Computed values

| crystal | symmetry | system | method | electronic heat capacity coefficient [mJ/(mol K²)] |
|---|---|---|---|---|
| V2IrC | R3m | (11-20) surface, 4.2 Å film | PBEsol+DMFT | 14.636 |